Crystal  Symmetry  Theory  Remark  Result
SnPdSb₂  Cmmm  r²SCAN+SOC  -  cell volume V 197.4 Å³; number of formula units Z 2
Ga₂MnHf  Pnma  DFT (r2SCAN)  -  cell volume V (48 atoms) 774.2 Å³
Pt₄Pd₃Nb₂  C2/m  DFT (r2SCAN)  -  cell volume V (Z = 2) 277.7 Å³
Pb3HgTe4  P4/mmm  GFN1-xTB (tight binding)  -  cell volume V 236.7 Å³; number of atoms in the cell 8; volume per atom 29.59 Å³
SnFeYH  P4/nmm  DFT (r2SCAN)  -  cell volume V (Z = 2) 132.6 Å³
MoGaO₄  I4₁md  r²SCAN+U  -  cell volume V (24 atoms) 254.6 Å³
GaCuPdTi  F-43m  MACE-MPA-0 (machine-learned potential)  -  cell volume V 233.6 Å³; number of formula units Z 4
Sr₃P₄  Fdd2  DFT (r2SCAN)  -  cell volume V 1462 Å³; number of formula units Z 8
Lu₄NO₃  Pm-3m  TPSS  doubtful: the cell may not be fully relaxed  cell volume V 95.99 Å³; number of atoms in the cell 8; volume per atom 12.00 Å³
BeCd₃S₂Te₂  Pm  hybrid DFT (HSE06)  -  cell volume V (Z = 1) 215.2 Å³
In₄P₆S₁₈  P2₁/c  PBE+D3  -  cell volume V 1236 Å³; number of formula units Z 2; volume per atom 22.08 Å³
CdPb4SSe4  I4/m  DFT (r2SCAN)  -  cell volume V (Z = 2) 554.4 Å³; volume per atom 27.72 Å³
1T-HfSe₂  P-3m1  r²SCAN+rVV10  -  cell volume V 75.59 Å³; number of formula units Z 1; volume per atom 25.20 Å³
GaInSb₂  P3m1  CHGNet 0.3.0 (machine-learned potential)  -  cell volume V (4 atoms) 132.6 Å³
GaRh₃Ca₂  R-3m  DFT (r2SCAN)  -  cell volume V (hexagonal axes, Z = 3) 318.2 Å³
Hg₃Mg₅S₄Se₄  R3m  DFT-PBE  -  cell volume V (hexagonal axes) 1266 Å³; number of formula units Z 3
ZnAg₂Pd₃  P4/mmm  DFT (r2SCAN)  -  cell volume V 92.16 Å³; number of atoms in the cell 6
hexagonal Na₃Sb  P6₃/mmc  DFT-PBEsol  -  cell volume V 229.8 Å³; number of formula units Z 2; volume per atom 28.72 Å³
Ti₄Li₃O₉  Cm  DFT (r2SCAN)  -  cell volume V 322.9 Å³; number of atoms in the cell 32
Y₇P₃  P6₃mc  r²SCAN+rVV10  -  cell volume V 503.2 Å³; number of atoms in the cell 20; volume per atom 25.16 Å³
C₁₁H₁₇NS₃  P1  r²SCAN+D4  -  cell volume V 316.5 Å³; number of formula units Z 1; volume per atom 9.891 Å³
K3NpPu2O9  Cm  r²SCAN+U  -  cell volume V 471.3 Å³; number of atoms in the cell 30; volume per atom 15.71 Å³
Al₃NAs₂  Imm2  DFT (r2SCAN)  -  cell volume V 213.2 Å³; number of atoms in the cell 12; volume per atom 17.76 Å³
Cd₄Mg₂TeSSe₄  C2/m  hybrid DFT (HSE06)  -  cell volume V (24 atoms) 543.1 Å³